Simulation summary

r2SCAN run on interface between a-Ga0.9Ti0.1O1.13N0.28 and Ge (remark: a learned potential made the glass; this method failed its lab check) finished: gate dielectric density = 4.948 g/cc, high-frequency dielectric constant of the insulator = 4.007
HSE06 run on ZnIn2SeS3 (P1) finished: calculated VBM–CBM gap = 2.37 eV
r2SCAN+rVV10 run on La7BiBr12 (R-3m) finished: Im ε_inter at ħω = 0.5 eV = 9.8, Im ε_inter at ħω = 0.75 eV = 8.5, Im ε_inter at ħω = 1 eV = 10, Im ε_inter at ħω = 1.25 eV = 5.3, Im ε_inter at ħω = 1.5 eV = 3.2, Im ε_inter at ħω = 2 eV = 2.4
r2SCAN+rVV10 run on Sr5MnS6 (C2/m) finished: NN Mn–S separation = 2.77 Å, NN Sr–S separation = 2.94 Å
r2SCAN+rVV10 run on Cu4ZnGa2GeS8 (P-42m) finished: B_0 = 89 GPa
r2SCAN+U+rVV10 run on Tl2MnTeO6 (P-31c) finished: modulus of the Mn atomic spin moment with SO coupling = 2.62 Bohr magnetons
r2SCAN run on AgGaGeS4 (P1) finished: modulus of rigidity (G) = 17 GPa, Young's modulus E = 43.2 GPa
r2SCAN run on Rh3PtGe2 (Pmc21) finished: modulus of rigidity (G) = 63.8 GPa, Young's modulus E = 174 GPa, ν = 0.37, ρ = 12.6 g/cc, bulk modulus −V(∂P/∂V) = 213 GPa, universal anisotropy index (5G_V/G_R + K_V/K_R − 6) = 0.45